DFT results

Ca<sub>2</sub>Pd<sub>3</sub>Ga<sub>4</sub>Ge in P-4m2 / DFT (r2SCAN) / ΔE<sub>hull</sub>: 53 meV/atom / atomization energy per atom: 3.83 eV/atom / N(E<sub>F</sub>): 0.42 per eV per atom / γ<sub>band</sub>: 9.8 mJ/(mol K²) / volumetric mass density: 6.58 g/cc
anti-NiAs-type NbN, under an applied pressure of 2.5 GPa / DFT-PBEsol / lowest optical phonon frequency at Γ (imaginary shown as negative): 179.6 cm-1 / coefficient of linear expansion at 300 K averaged over the three principal axes: 4.522 ppm/°C / CTE perpendicular to c at 300 K: 5.942 ppm/°C / c-axis coefficient of thermal expansion (CTE) at 300 K: 1.681 ppm/°C / mean Gruneisen parameter ⟨γ⟩ (300 K): 1.631 / heat capacity at constant pressure (300 K): 36.90 J/(mol K) [expt.: NbN (fcc, Fm-3m) at ambient pressure: linear thermal expansion coefficient 10.1 10⁻⁶/K; NbN (phase not stated) at ambient pressure: linear thermal expansion coefficient 10.1 10⁻⁶/K (293 to 543 K), heat capacity 38.99 J/(mol K) (298.15 K)]
Tl2Sn2S3 in C2/c / r2SCAN+rVV10 / constant-volume heat capacity (Cv, 50 K): 88.2 J/(mol K) / constant-volume heat capacity (Cv, 100 K): 130.2 J/(mol K) / constant-volume heat capacity (Cv, 200 K): 159.6 J/(mol K) / constant-volume heat capacity (Cv, 298 K): 167.3 J/(mol K) / constant-volume heat capacity (Cv, 600 K): 172.9 J/(mol K) / constant-volume heat capacity (Cv, 1000 K): 173.6 J/(mol K)
NbRh<sub>4</sub>Ga<sub>5</sub> in P4/mmm / DFT (r2SCAN) / ΔE<sub>hull</sub>: 25 meV/atom / atomization energy per atom: 4.88 eV/atom / N(E<sub>F</sub>): 0.30 per eV per atom / γ<sub>band</sub>: 7.2 mJ/(mol K²) / volumetric mass density: 10.05 g/cc